Computed values

[r2SCAN] Cr2AlKO8 in P-3m1: field gradient Vzz (K) = -1.82 ×10²¹ V/m², field gradient's asymmetry (K) = 0.00, quadrupole coupling size (K) = 2.65 MHz, highest NQR line (K) = 1.32 MHz, field gradient Vzz (Al) = -0.128 ×10²¹ V/m², field gradient's asymmetry (Al) = 0.00
[r2SCAN] Cu3Pt2Pd2 in C2/m: field gradient Vzz (Pd) = -1.52 ×10²¹ V/m², quadrupole coupling size (Pd) = 24.2 MHz, highest NQR line (Pd) = 7.26 MHz
[r2SCAN] ordered W0.8Mo0.2Cr in P4/mmm: field gradient Vzz (Mo) = -0.18 ×10²¹ V/m², field gradient's asymmetry (Mo) = 0.00, quadrupole coupling size (Mo) = 0.096 MHz, highest NQR line (Mo) = 0.029 MHz